First-principles data

According to r²SCAN, YMgGa$_{2}$ in P4/mmm has a shear modulus of 53.7 GPa, a Young's modulus of 127 GPa, a Poisson ratio of 0.18, a density of 5.18 g/cm³, a hydrostatic bulk modulus of 65.5 GPa and a universal anisotropy index of 0.12. According to r2SCAN+rVV10, C11H9FN2O3 in P-1 has a calculated least direct gap of 3.63 eV. At the r²SCAN level, Ag5In2Ga2 in C2/m (remark: metallic, and in good metals electrons carry most of the heat) shows a bulk over shear modulus of 5.64, a longitudinal sound speed of 3.21 km/s, a transverse sound speed of 1.21 km/s, a mean sound speed of 1.38 km/s, a Debye temperature of 153 K and a minimum lattice thermal conductivity of 0.44 W/(m K). According to r2SCAN+rVV10, C$_{2}$H$_{3}$MnN$_{9}$O in P2$_{1}$/c has a nearest neighbours (O–H) of 0.99 Å, a nearest neighbours (N–H) of 1.03 Å, a nearest neighbours (N–N) of 1.29 Å, a nearest neighbours (C–N) of 1.33 Å and a nearest neighbours (Mn–O) of 2.17 Å. According to vdW-DF2, AlInSbBi in Pmm2 (-1.6% biaxial strain in the (010) plane) has a volume of 37.1 Å³ per atom. According to r2SCAN+rVV10 shifted to the HSE06 gap, Pb$_{3}$CrO$_{6}$ in Cmc2$_{1}$ has a calculated onset above band gap of 0.07 eV, an onset of direct absorption at 10 per μm of 2.57 eV, a direct absorption at 589 nm of 0.00 per μm and an efficiency of an ideal solar cell 0.5 μm thick by direct absorption of 15.7 %. According to r²SCAN, K$_{2}$ZnGeO$_{4}$ in Pca2$_{1}$ has an energy above hull of 0.0 meV/atom, a cohesive energy of 4.18 eV/atom and a density of 3.84 g/cm³. According to r²SCAN, La$_{6}$Pd$_{2}$In in Immm has a states at the Fermi level of 0.85 per eV per atom. At the SCAN+rVV10 level, La2Li3AlGa4 in P-4m2 (remark: doubtful: it includes the strain energy of another functional's geometry) shows an energy of formation of -0.49 eV per atom. At the r2SCAN+D4 level, CuCd2AlS4 in I-4 shows a lowest optical phonon at the zone centre (negative if imaginary) of 61.50 cm⁻¹, a mean electronic relative permittivity of 5.901 and a long-wavelength refractive index (mean over directions) of 2.429. According to r²SCAN, Na3Mn2PuS6 in C2/m has a field gradient Vzz (Mn) of 0.46 ×10²¹ V/m², a field gradient's asymmetry (Mn) of 0.18, a quadrupole coupling size (Mn) of 3.65 MHz and a highest NQR line (Mn) of 1.09 MHz. At the HSE level, Ga$_{3}$Sc$_{5}$N$_{7}$P in P3m1 shows a calculated band gap of 0.61 eV. At the r²SCAN level, Mn2CoPo3 in Cmc21 shows a volume of 28.4 Å³ per atom. According to r²SCAN, Mg8Rh4B in Fd-3m has a field gradient Vzz (Rh) of -2.45 ×10²¹ V/m², a field gradient's asymmetry (Rh) of 0.00 and a field gradient Vzz (B) of 0.00 ×10²¹ V/m². According to PBEsol+DMFT, antiperovskite Co$_{3}$CuN has a largest lasting moment of a d shell in the paramagnet of 0.872 μB, a largest instantaneous moment of a d shell of 1.604 μB and a mass enhancement of the quasiparticles of 2.910. According to r²SCAN, Sc2Ni2Ag in P4/mbm has a volume of 16.2 Å³ per atom.